According to r2SCAN meta-GGA, Hf5Sn3Se (P6_3/mcm, no. 193) has a reflectivity (450 nm) of 46 %, a reflectivity (550 nm) of 48 %, a reflectivity (633 nm) of 48 % and a reflectivity (650 nm) of 48 %.

According to r2SCAN meta-GGA, NbCo7 (Fm-3m, no. 225) has a reflectivity (450 nm) of 65 %, a reflectivity (550 nm) of 58 %, a reflectivity (633 nm) of 66 % and a reflectivity (650 nm) of 66 %.

According to r2SCAN meta-GGA, La2Pd4PtGe3 (P-4m2, no. 115) has a reflectivity (450 nm) of 44 %, a reflectivity (550 nm) of 53 %, a reflectivity (633 nm) of 53 % and a reflectivity (650 nm) of 54 %.

According to r2SCAN meta-GGA, CrNi2Rh5 (I4/mmm) has a reflectivity (450 nm) of 71 %, a reflectivity (550 nm) of 74 %, a reflectivity (633 nm) of 75 % and a reflectivity (650 nm) of 75 %.

According to r2SCAN meta-GGA, Ba2GaSn2 (Amm2, no. 38) has a reflectivity (450 nm) of 41 %, a reflectivity (550 nm) of 39 %, a reflectivity (633 nm) of 47 % and a reflectivity (650 nm) of 49 %.

At the r2SCAN+rVV10 level, BaHfSe3 (C222_1, no. 20) shows a reflectivity (450 nm) of 34 %, a reflectivity (550 nm) of 27 %, a reflectivity (633 nm) of 24 % and a reflectivity (650 nm) of 23 %.

At the r2SCAN meta-GGA level, Y3TaB7 (Cmcm, no. 63) shows a reflectivity (450 nm) of 38 %, a reflectivity (550 nm) of 40 %, a reflectivity (633 nm) of 41 % and a reflectivity (650 nm) of 41 %.

According to r2SCAN meta-GGA, Ca4ScSn3 (I4/mcm, no. 140) has a reflectivity (450 nm) of 46 %, a reflectivity (550 nm) of 49 %, a reflectivity (633 nm) of 47 % and a reflectivity (650 nm) of 47 %.

According to r2SCAN meta-GGA, Hf4GaC2Se (P-6m2, no. 187) has a reflectivity (450 nm) of 42 %, a reflectivity (550 nm) of 47 %, a reflectivity (633 nm) of 50 % and a reflectivity (650 nm) of 51 %.

According to r2SCAN+rVV10, Y4SbAs2Te (P2/m, no. 10) has a reflectivity (450 nm) of 35 %, a reflectivity (550 nm) of 33 %, a reflectivity (633 nm) of 32 % and a reflectivity (650 nm) of 32 %.

At the r2SCAN meta-GGA level, La3Pd7Ge2 (I4/mmm) shows a reflectivity (450 nm) of 48 %, a reflectivity (550 nm) of 48 %, a reflectivity (633 nm) of 50 % and a reflectivity (650 nm) of 50 %.

At the r2SCAN meta-GGA level, Mg5In2Ga5 (C2/m, no. 12) shows a reflectivity (450 nm) of 84 %, a reflectivity (550 nm) of 83 %, a reflectivity (633 nm) of 83 % and a reflectivity (650 nm) of 82 %.

At the r2SCAN meta-GGA level, Y3PtAl3Sn2 (P-62m) shows a reflectivity (450 nm) of 47 %, a reflectivity (550 nm) of 50 %, a reflectivity (633 nm) of 51 % and a reflectivity (650 nm) of 51 %.

According to r2SCAN meta-GGA, Mo3Al2Ge4 (C2, no. 5) has a reflectivity (450 nm) of 51 %, a reflectivity (550 nm) of 49 %, a reflectivity (633 nm) of 49 % and a reflectivity (650 nm) of 49 %.

At the r2SCAN meta-GGA level, Sr2MgAg2 (P4/mbm, no. 127) shows a reflectivity (450 nm) of 58 %, a reflectivity (550 nm) of 71 %, a reflectivity (633 nm) of 76 % and a reflectivity (650 nm) of 76 %.

At the r2SCAN meta-GGA level, CoRuGaSi (F-43m, no. 216) shows a reflectivity (450 nm) of 49 %, a reflectivity (550 nm) of 47 %, a reflectivity (633 nm) of 48 % and a reflectivity (650 nm) of 49 %.

According to r2SCAN meta-GGA, C15 LaNi2 has a reflectivity (450 nm) of 60 %, a reflectivity (550 nm) of 55 %, a reflectivity (633 nm) of 54 % and a reflectivity (650 nm) of 53 %.

According to r2SCAN meta-GGA, TbIr2B2 (Fddd, no. 70) has a reflectivity (450 nm) of 42 %, a reflectivity (550 nm) of 37 %, a reflectivity (633 nm) of 35 % and a reflectivity (650 nm) of 34 %.

According to r2SCAN meta-GGA, Ta3NbW2 (P4/mmm, no. 123) has a reflectivity (450 nm) of 49 %, a reflectivity (550 nm) of 49 %, a reflectivity (633 nm) of 55 % and a reflectivity (650 nm) of 56 %.

At the r2SCAN meta-GGA level, BaAg2Bi2O6 (C2/m, no. 12) shows a reflectivity (450 nm) of 12 %, a reflectivity (550 nm) of 13 %, a reflectivity (633 nm) of 12 % and a reflectivity (650 nm) of 13 %.

At the r2SCAN meta-GGA level, NbW4Mo3 (Pmmm, no. 47) shows a reflectivity (450 nm) of 56 %, a reflectivity (550 nm) of 56 %, a reflectivity (633 nm) of 59 % and a reflectivity (650 nm) of 60 %.

According to r2SCAN meta-GGA, CaPtZn3 (Cmcm, no. 63) has a reflectivity (450 nm) of 68 %, a reflectivity (550 nm) of 77 %, a reflectivity (633 nm) of 76 % and a reflectivity (650 nm) of 76 %.

At the r2SCAN meta-GGA level, Cu5Au2Zn (I4/mmm, no. 139) shows a reflectivity (450 nm) of 59 %, a reflectivity (550 nm) of 71 %, a reflectivity (633 nm) of 83 % and a reflectivity (650 nm) of 85 %.

According to r2SCAN meta-GGA, CeFe2Ge2 (I4/mmm, no. 139) has a reflectivity (450 nm) of 43 %, a reflectivity (550 nm) of 49 %, a reflectivity (633 nm) of 52 % and a reflectivity (650 nm) of 53 %.